Simulation summary

Q: What does PBEsol with the coupling to phonons give for SrAuGeH (P3m1, no. 156)?
A: The Sommerfeld coefficient γ is 4.33 mJ/(mol K²).

Q: What does r2SCAN give for TlBa2TaO6 (R-3, no. 148)?
A: The density is 8.40 g/cm³, the energy above competing phases is -38 meV/atom and the cohesive energy is 5.79 eV/atom.